Formula & Symmetry & Theory & Result \\
\hline
Ti4BiN & Cmcm & r2SCAN & nearest neighbours (Ti–N) 2.03 Å; nearest neighbours (Ti–Bi) 2.89 Å \\
Pb₃In₂Cl₈ & C2/m & r²SCAN+rVV10 & nearest neighbours (Pb–Cl) 2.84 Å; nearest neighbours (In–Cl) 2.95 Å \\